First-principles data

LiVF3 (R3c); r2SCAN+U; electron DOS effective mass 0.38 m₀; effective conduction band density of states (300 K) 5.9e+18 cm^-3; ΔE to next CB (same spin) 0.73 eV; exchange splitting between the conduction band minima of the two spin channels 0.67 eV; effective mass of a hole (m*h) 13 m₀; density of states effective mass of holes 7.6 m₀
C3H5ClN4O4 (P21/c); r2SCAN+rVV10; electron DOS effective mass 8.8 m₀; effective conduction band density of states (300 K) 6.5e+20 cm^-3; energy distance from the lowest conduction band to the next 0.00 eV; effective mass of a hole (m*h) 29 m₀; density of states effective mass of holes 18 m₀; effective density of states at the valence band edge at room temperature 2e+21 cm^-3
K2Ce2HfS6 (C2/m); r2SCAN+rVV10; electron DOS effective mass 0.83 m₀; effective conduction band density of states (300 K) 1.9e+19 cm^-3; ΔE to next CB (same spin) 0.20 eV; exchange splitting between the conduction band minima of the two spin channels 0.13 eV; effective mass of a hole (m*h) 42 m₀; density of states effective mass of holes 13 m₀
LaPdSbO6 (P312); r2SCAN meta-GGA; electron DOS effective mass 4.2 m₀; effective conduction band density of states (300 K) 2.2e+20 cm^-3; energy distance from the lowest conduction band to the next 0.32 eV; effective mass of a hole (m*h) 4.4 m₀; density of states effective mass of holes 13 m₀; effective density of states at the valence band edge at room temperature 1.2e+21 cm^-3
C5H8F4N2O (C2/c); r2SCAN+rVV10; electron DOS effective mass 8.0 m₀; effective conduction band density of states (300 K) 5.7e+20 cm^-3; energy distance from the lowest conduction band to the next 0.25 eV; effective mass of a hole (m*h) 16 m₀; density of states effective mass of holes 10 m₀; effective density of states at the valence band edge at room temperature 8.1e+20 cm^-3
CsAuF4 (Immm); r2SCAN meta-GGA; electron DOS effective mass 10 m₀; effective conduction band density of states (300 K) 8e+20 cm^-3; energy distance from the lowest conduction band to the next 0.07 eV; effective mass of a hole (m*h) 2.9 m₀; density of states effective mass of holes 5.4 m₀; effective density of states at the valence band edge at room temperature 3.1e+20 cm^-3
AgMnAuO4 (Imma); r2SCAN+U; electron DOS effective mass 4.2 m₀; effective conduction band density of states (300 K) 2.2e+20 cm^-3; ΔE to next CB (same spin) 0.57 eV; effective mass of a hole (m*h) 1.6 m₀; density of states effective mass of holes 3.3 m₀; effective density of states at the valence band edge at room temperature 1.5e+20 cm^-3
zircon-type ScAsO4 (I41/amd); r2SCAN meta-GGA; electron DOS effective mass 0.58 m₀; effective conduction band density of states (300 K) 1.1e+19 cm^-3; energy distance from the lowest conduction band to the next 0.87 eV; effective mass of a hole (m*h) 2.7 m₀; density of states effective mass of holes 4.1 m₀; effective density of states at the valence band edge at room temperature 2.1e+20 cm^-3